Crystal, Space group, Case, Functional, Remark, Result, lab value
cubic RuSe2 (100)/cubic CdS (100) heterointerface, -, -, r²SCAN+rVV10 with HSE06 band edges, -, ΔEv (RuSe2 relative to CdS) 0.766 eV; ΔEc (RuSe2 relative to CdS) -0.118 eV, -
wurtzite GaAs, -, +5.4% shear strain between [0001] and [1-100], LDA, -, average electron effective mass 0.03 m_e, "unstrained GaAs (phase not stated): electron mass = 0.06649 m_e (4.2 K, band-edge mass, conduction band minimum, cyclotron resonance)"
CaTi2TeO8, C2/m, -, r2SCAN, -, "B/G ratio 1.49; compressional wave velocity 6.37 km s⁻¹; sound velocity vT (shear mode) 3.79 km s⁻¹; average sound speed v_avg 4.20 km s⁻¹; θ_Debye 544 K; κL,min 1.5 W/m-K", -
Hf3TaC4, Pm-3m, -, LDA, -, enthalpy of formation -0.97 eV/atom, -
Zr3RhAl3Si2, P-62m, -, r2SCAN, -, number of electrons in occupied 3p states per Si atom 3.0; occupied Si 3p band center relative to the Fermi level -3.75 eV, -
BaAlRuO6, P312, -, r2SCAN, -, energy separation to the next valence band of the same spin 0.64 eV, -
MnSc2S4, C2/m, -, r2SCAN, -, "bandgap pressure coefficient αP -63.1 meV/GPa; theoretical hydrostatic deformation potential of the gap (dE_g/dlnV) 4.13 eV; theoretical direct band gap deformation potential ∂Eg,dir/∂ln V 4.13 eV; fractional change in magnetic moment per fractional change in volume 0.12; B 65.3 GPa", -
BaTi2O5, C2, -, r2SCAN, signs depend on the cell's orientation, lattice contribution to the linear electro-optic coefficient r43 -10.2 pm/V; lattice contribution to the linear electro-optic coefficient r22 -8.14 pm/V; lattice contribution to the linear electro-optic coefficient r61 -3.06 pm/V; lattice contribution to the linear electro-optic coefficient r41 -2.83 pm/V; lattice contribution to the linear electro-optic coefficient r12 -2.37 pm/V; lattice contribution to the linear electro-optic coefficient r32 -2.17 pm/V, -
DyAgTl2, I4/mmm, -, linear response in r²SCAN, -, electron-phonon coupling strength 0.48, -
MoNiRu, P21/m, -, r2SCAN, -, absolute value of eQV_zz/h at the nickel nucleus 6.37 MHz; position of the highest-frequency peak in the nickel NQR spectrum 3.19 MHz; electric field gradient Vzz at Ru -2.60 ×10²¹ V/m²; ηQ(Ru) 0.57; absolute value of eQV_zz/h at the ruthenium nucleus 28.9 MHz; position of the highest-frequency peak in the ruthenium NQR spectrum 8.20 MHz, -
Eu4As2O, I4/mmm, "(001) facet, terminated by Eu over As", r²SCAN+rVV10, -, work function φ 2.09 eV, -
BaCaGa2Si2, P63/mmc, -, r2SCAN, -, Ba-5d N(EF) per eV per Ba atom 0.70; Ca-3d N(EF) per eV per Ca atom 0.43; Ga-4s N(EF) per eV per Ga atom 0.022; Ga-4p N(EF) per eV per Ga atom 0.25; Si-3p N(EF) per eV per Si atom 0.19, -
HfSn3S4Se4, Pm, -, r²SCAN+rVV10, doubtful: the gap is so narrow that the bands may be crossed or inverted, theoretical band gap 0.14 eV, -
Ce2Pd2Cd, -, "film with its surfaces parallel to the (100) planes, about 12 Å thick", LDA (VWN), -, electronic DOS in a window of about ±0.2 eV centered on the Fermi energy 3.463 states/eV per atom; electron spin polarization in an energy window around EF 65.40 %; maximum local spin moment 0.971 Bohr magnetons, -
ZrTaRu2, P4/mmm, -, HISS, -, lowest ω_opt(Γ) (< 0 if imaginary) 112.2 cm^-1, -
Pb2HgO2Cl2, C2/m, at 300 K, r²SCAN+rVV10, -, phonon thermal conductivity (κph) 0.99 W/m-K; isotopically pure κph 0.99 W/m-K; κ_lat (grain size 100 nm) 0.87 W/m-K; thermal diffusivity α (lattice only) 0.56 mm²/s; volumetric heat capacity at constant volume 1.76 MJ/(m³ K); heat-capacity-weighted mean anharmonic linewidth relative to frequency (%) 5.8, -
K3(CO3)F, R-3c, self-trapped hole (STH), r2SCAN, -, polaron self-trapping energy 1.06 eV; height of the level above the top of the valence band 2.21 eV; lattice distortion energy 1.15 eV; migration barrier 0.31 eV, -
ZnMn3Te4, R3m, -, optPBE-vdW, not the ground state, average volume per atom 31.8 Å³/atom, -
AlPO4, P21, -, r2SCAN, -, single-crystal elastic constant C44 24.1 GPa; single-crystal elastic constant C55 11.0 GPa; single-crystal elastic constant C66 18.1 GPa; single-crystal elastic constant C15 -1.9 GPa; single-crystal elastic constant C25 3.4 GPa; single-crystal elastic constant C35 1.6 GPa, -
Ca5Au3, I4/mcm, "(101) facet, terminated by Ca over Au", r2SCAN, -, work function φ 2.78 eV, -
AsS2, C2/m, on the lattice of SbS2, r²SCAN+D3(BJ), -, lowest ω_opt(Γ) (< 0 if imaginary) -151.7 cm^-1, -
glassy Si0.9Zr0.1O2, -, -, r²SCAN+rVV10, a learned potential made the glass; the cells have voids, harmonic specific heat at 100 K 0.246 J/g·K; harmonic specific heat at 150 K 0.385 J/g·K; harmonic specific heat at 200 K 0.502 J/g·K; harmonic specific heat at 250 K 0.599 J/g·K; harmonic specific heat at 300 K 0.681 J/g·K; harmonic specific heat at 400 K 0.805 J/g·K, -
VWAuPt, Pmmm, -, PBEsol+DMFT, -, theoretical band gap 0.00 eV, -
CeCo3B2, P6/mmm, -, r2SCAN, -, average partial charge on cerium by Bader partitioning 1.27 e; average partial charge on cobalt by Bader partitioning -0.10 e; average partial charge on boron by Bader partitioning -0.49 e, -